Computed values

Task: estimate the DFT-r2SCAN result for VNi2Al3 (space group P4/mmm).
Answer: closest Ni–Al contact distance 2.46 Å and closest V–Al contact distance 2.76 Å

Task: estimate the DFT-r2SCAN result for Mn2NbGa (space group P4/mmm).
Answer: magnitude of the Nb quadrupole coupling constant 33.3 MHz, highest zero-field quadrupole resonance frequency of the Nb nuclei 5.55 MHz, principal component of the electric field gradient at the gallium site -7.66 ×10²¹ V/m², quadrupole asymmetry parameter for gallium 0.00, magnitude of the Ga quadrupole coupling constant 31.7 MHz and highest zero-field quadrupole resonance frequency of the Ga nuclei 15.8 MHz

Task: estimate the DFT-r2SCAN result for RbK3Mg2Ge2 (space group Pm).
Answer: E_hull 52 meV atom⁻¹, atomization energy per atom 1.96 eV/atom and volumetric mass density 2.29 g/cc

Q: What does DFT-r2SCAN give for MgCo2NiC (space group P4/mmm)?
A: The DOS(E_F) is 0.17 per eV per atom.

Q: What does DFT-r2SCAN give for HfMnIn5 (space group P4/mmm) (remark: metallic, and in good metals electrons carry most of the heat)?
A: The B/G is 2.91, the v_l is 3.34 km s⁻¹, the transverse speed of sound is 1.62 km s⁻¹, the mean sound speed is 1.82 km s⁻¹, the Debye temperature T_D is 193 K and the glass limit of κ_lat is 0.46 W/m-K.

Q: What does DFT-r2SCAN give for Rb2ZnSi3O8 (space group P1)?
A: The E_hull is 3 meV atom⁻¹, the atomization energy per atom is 5.51 eV/atom and the volumetric mass density is 3.49 g/cc.

Task: estimate the SG4 result for Pd2Te3 (space group R-3m) (remark: doubtful: it includes the strain energy of another functional's geometry).
Answer: formation energy -0.35 eV/atom

Q: What does DFT-r2SCAN give for Sc2Pd5Sn (space group Pbam)?
A: The average interband ε₂ between 800 and 2500 nm is 29.